First-principles data

[PBE0] ordered Al0.25In0.25Ga0.5P0.25Sb0.75 (P1), P1 order with 50% unlike pairs (remark: doubtful: it includes the strain energy of another functional's geometry): energy relative to the Pm ordering = -1.789 meV atom⁻¹